Computed values

CaAlO(BO3) (Ccc2) was studied in HSEsol, where its net magnetic moment equals 0.00 μB/formula unit.

Within r2SCAN+rVV10, Bi5SiY8 (I-4, No. 82) is found to have a net magnetic moment of 4.82 μB/formula unit.

Within r2SCAN+rVV10, Fe2CuPt (P4/mmm) is found to have a net magnetic moment of 6.44 μB/formula unit.

Within r2SCAN+rVV10, Al2S4Te (P-1, No. 2) is found to have a net magnetic moment of 0.00 μB/formula unit.

Au2IrSe6W (P21, No. 4) was studied in r2SCAN+rVV10, where its net magnetic moment equals 0.00 μB/formula unit.

Within PBE, CsKTe (P4/nmm) is found to have a net magnetic moment of 0.00 μB/formula unit.

Within r2SCAN, Ca2BiI (R-3m) is found to have a net magnetic moment of 0.00 μB/formula unit.

Al2(HPO3)3 (aluminum phosphite) (P63/m, No. 176) was studied in r2SCAN, where its net magnetic moment equals 0.00 μB/formula unit.

Within HSE06+D3, paraguanajuatite (bismuth(III) selenide) is found to have a net magnetic moment of 0.00 μB/formula unit.

CuO7S2 (P-1, No. 2) was studied in HSE06 (remark: other calculations of this phase find no net moment), where its net magnetic moment equals 1.0 μB/formula unit.

Within WC, CoCr2Ga (Fm-3m, No. 225) (remark: another spin order may be lower) is found to have a net magnetic moment of 5.58 μB/formula unit.

B6DyNi12 (R-3m, No. 166) was studied in r2SCAN (remark: 4f moments left out), where its net magnetic moment equals 0.00 μB/formula unit.

CuIrSc (Imma, No. 74) was studied in r2SCAN, where its net magnetic moment equals 0.00 μB/formula unit.

Within LDA, Al4Co5Si (P4/mmm, No. 123) is found to have a net magnetic moment of 0.99 μB/formula unit.

Within PBE, BaO6PbV2 (Fm-3m, No. 225) is found to have a net magnetic moment of 0.00 μB/formula unit.

CuC (P-3m1) was studied in r2SCAN+rVV10, where its net magnetic moment equals 0.00 μB/formula unit.

NO7Sc8 (Pmmm, No. 47) was studied in r2SCAN, where its net magnetic moment equals 0.00 μB/formula unit.

CoNi8Pd3 (C2/m, No. 12) was studied in r2SCAN (remark: another spin order may be lower), where its net magnetic moment equals 9.23 μB/formula unit.

Au4Ti3 (I4/mmm, No. 139) was studied in r2SCAN, where its net magnetic moment equals 0.64 μB/formula unit.

Within r2SCAN, BrIN2Sr4 (R-3m, No. 166) is found to have a net magnetic moment of 0.00 μB/formula unit.

Within r2SCAN, Ca7CrO16Zr4 (Cm, No. 8) (remark: the magnetic order is undecided) is found to have a net magnetic moment of 4.00 μB/formula unit.

Within r2SCAN+D4, AgAuCl2I2 (C2/c, No. 15) is found to have a net magnetic moment of 0.00 μB/formula unit.

Br2Cl4CsKMn (I-4m2, No. 119) was studied in TASK (remark: another spin order may be lower), where its net magnetic moment equals 3.00 μB/formula unit.

CaGa2Mg4 (P42/mnm, No. 136) was studied in r2SCAN, where its net magnetic moment equals 0.00 μB/formula unit.

AlIn2Sc5 (I4/mmm, No. 139) was studied in r2SCAN, where its net magnetic moment equals 3.45 μB/formula unit.

Within r2SCAN, Ni2O7Rb4 (P-3m1, No. 164) is found to have a net magnetic moment of 0.00 μB/formula unit.

Within SOGGA, MoS5TeV2 (P3m1, No. 156) (remark: another spin order may be lower) is found to have a net magnetic moment of 1.44 μB/formula unit.

Within r2SCAN+rVV10, NaRbSe (P4/nmm, No. 129) is found to have a net magnetic moment of 0.00 μB/formula unit.

Co4LaLu (F-43m, No. 216) was studied in r2SCAN (remark: the magnetic order is undecided), where its net magnetic moment equals 3.95 μB/formula unit.

Within r2SCAN, ilmenite-type CaPbO3 (R-3) is found to have a net magnetic moment of 0.00 μB/formula unit.

Fe10Ge10Tm9 (Immm, No. 71) was studied in r2SCAN (remark: 4f moments left out), where its net magnetic moment equals 0.00 μB/formula unit.

Within PBEsol, CoO4Sb (C2/c, No. 15) (remark: another spin order may be lower) is found to have a net magnetic moment of 2.00 μB/formula unit.